Calculated properties

* glassy Ge₂₅Sb₁₇Se₄₄Te₁₄: r2SCAN+rVV10 (remark: a learned potential made the glass) phonon entropy at 300 K 5.22 k_B per atom, zero-point energy 23.8 meV per atom
* glassy In₀.₅₁Si₀.₂₇Ge₀.₂₂O₁.₇₄₅: r2SCAN+rVV10 (remark: a learned potential made the glass) phonon entropy at 300 K 2.30 k_B per atom, zero-point energy 77.8 meV per atom
* glassy Ge₂₈Sb₅Se₄₃Te₂₄: r2SCAN+rVV10 (remark: a learned potential made the glass) phonon entropy at 300 K 5.17 k_B per atom, zero-point energy 24.9 meV per atom
* glassy Al₀.₅Ba₀.₂₄Si₀.₁₈La₀.₀₈OxNy (N/(N+O) = 0.22): r2SCAN+rVV10 (remark: a learned potential made the glass) phonon entropy at 300 K 2.21 k_B per atom, zero-point energy 81.1 meV per atom
* glassy H₀.₅B₀.₂N₀.₁₈C₀.₁₂ (mass density 2.376 g cm⁻³): r2SCAN+rVV10 (remark: a learned potential made the glass; the glass is under strong stress) phonon entropy at 300 K 0.470 k_B per atom, zero-point energy 243 meV per atom
* glassy Hf₀.₄₄Si₀.₃₅Al₀.₂₁O₁.₈₉₅: r2SCAN+rVV10 (remark: a learned potential made the glass) phonon entropy at 300 K 2.02 k_B per atom, zero-point energy 85.1 meV per atom
* glassy O₇Si₉₃ (mass density 2.329 g cm⁻³): r2SCAN+rVV10 (remark: a learned potential made the glass) phonon entropy at 300 K 2.43 k_B per atom, zero-point energy 62.4 meV per atom
* glassy Ge₃₄Sb₁₃Se₃₀Te₂₃: r2SCAN+rVV10 (remark: a learned potential made the glass) phonon entropy at 300 K 5.28 k_B per atom, zero-point energy 23.0 meV per atom
* glassy Nb₀.₆₇La₀.₃₃O₂.₁₇: r2SCAN+rVV10 (remark: a learned potential made the glass) phonon entropy at 300 K 2.56 k_B per atom, zero-point energy 66.6 meV per atom
* amorphous Ga71Mg29 oxide: r2SCAN+rVV10 (remark: a learned potential made the glass) phonon entropy at 300 K 2.21 k_B per atom, zero-point energy 71.6 meV per atom
* amorphous Si37Y34Hf29 oxide: r2SCAN+rVV10 (remark: a learned potential made the glass) phonon entropy at 300 K 2.24 k_B per atom, zero-point energy 79.0 meV per atom
* amorphous C76H14B10 at 1.926 g/cm³: r2SCAN+rVV10 (remark: a learned potential made the glass) phonon entropy at 300 K 0.726 k_B per atom, zero-point energy 178 meV per atom
* glassy La₀.₃₂Nb₀.₂₈Zr₀.₂₈Bi₀.₁₂O₁.₉₂: r2SCAN+rVV10 (remark: a learned potential made the glass) phonon entropy at 300 K 2.67 k_B per atom, zero-point energy 62.0 meV per atom
* glassy Al₀.₅₅Si₀.₂₆P₀.₁₉O₁.₈₂: r2SCAN+rVV10 (remark: a learned potential made the glass) phonon entropy at 300 K 1.67 k_B per atom, zero-point energy 99.1 meV per atom
* amorphous SnZnInOx (Sn:Zn:In = 38:36:26): r2SCAN+rVV10 (remark: a learned potential made the glass) phonon entropy at 300 K 2.60 k_B per atom, zero-point energy 63.0 meV per atom
* glassy In₀.₃₇Hf₀.₂₅Ga₀.₂Zn₀.₁₈O₁.₅₃₅: r2SCAN+rVV10 (remark: a learned potential made the glass) phonon entropy at 300 K 2.61 k_B per atom, zero-point energy 63.5 meV per atom
* glassy Al₀.₈₁Si₀.₁₉O₁.₅₉₅: r2SCAN+rVV10 (remark: a learned potential made the glass) phonon entropy at 300 K 1.58 k_B per atom, zero-point energy 94.2 meV per atom
* amorphous Sb37Ga17Te40Se6: r2SCAN+rVV10 (remark: a learned potential made the glass) phonon entropy at 300 K 5.59 k_B per atom, zero-point energy 20.1 meV per atom
* glassy As₇In₁₆Se₇₇: r2SCAN+rVV10 (remark: a learned potential made the glass) phonon entropy at 300 K 5.20 k_B per atom, zero-point energy 23.9 meV per atom
* amorphous Ge30S50Te20: r2SCAN+rVV10 (remark: a learned potential made the glass) phonon entropy at 300 K 4.19 k_B per atom, zero-point energy 36.9 meV per atom
* amorphous Ti63W23B14: DFT-r2SCAN (remark: a learned potential made the glass; some cells are partly ordered) phonon entropy at 300 K 3.46 k_B per atom, zero-point energy 42.2 meV per atom
* glassy Sn₀.₄₁Zn₀.₃₄Ga₀.₂₅O₁.₅₃₅: r2SCAN+rVV10 (remark: a learned potential made the glass) phonon entropy at 300 K 2.48 k_B per atom, zero-point energy 66.1 meV per atom
* glassy Zr₀.₅₈Ta₀.₃₆Ti₀.₀₆O₂.₁₈: r2SCAN+rVV10 (remark: a learned potential made the glass) phonon entropy at 300 K 2.31 k_B per atom, zero-point energy 70.2 meV per atom
* glassy As₂₀Ge₂₄Te₅₆: r2SCAN+rVV10 (remark: a learned potential made the glass) phonon entropy at 300 K 5.46 k_B per atom, zero-point energy 22.0 meV per atom
* glassy Al₀.₅₇Si₀.₄₃OxNy (N/(N+O) = 0.49): r2SCAN+rVV10 (remark: a learned potential made the glass) phonon entropy at 300 K 1.42 k_B per atom, zero-point energy 100 meV per atom
* glassy SiOxNy (N/(N+O) = 0.76): r2SCAN+rVV10 (remark: a learned potential made the glass) phonon entropy at 300 K 1.25 k_B per atom, zero-point energy 111 meV per atom
* glassy Hf₀.₇₆Ti₀.₂₄O₂: r2SCAN+rVV10 (remark: a learned potential made the glass) phonon entropy at 300 K 2.35 k_B per atom, zero-point energy 69.5 meV per atom
* amorphous Ti48La32Nb20 oxide: r2SCAN+rVV10 (remark: a learned potential made the glass) phonon entropy at 300 K 2.43 k_B per atom, zero-point energy 67.9 meV per atom
* amorphous Ge13Sb9Te78: r2SCAN+rVV10 (remark: a learned potential made the glass) phonon entropy at 300 K 6.00 k_B per atom, zero-point energy 17.7 meV per atom
* glassy Al₀.₃₈Si₀.₂₈Sr₀.₂Hf₀.₁₄OxNy (N/(N+O) = 0.22): r2SCAN+rVV10 (remark: a learned potential made the glass) phonon entropy at 300 K 2.03 k_B per atom, zero-point energy 85.3 meV per atom
* glassy La₀.₄₆Hf₀.₃₈Si₀.₁₆OxNy (N/(N+O) = 0.06): r2SCAN+rVV10 (remark: a learned potential made the glass) phonon entropy at 300 K 2.66 k_B per atom, zero-point energy 65.8 meV per atom
* glassy Ge₄₄Sb₂₀Se₆Te₃₀: r2SCAN+rVV10 (remark: a learned potential made the glass) phonon entropy at 300 K 5.26 k_B per atom, zero-point energy 22.9 meV per atom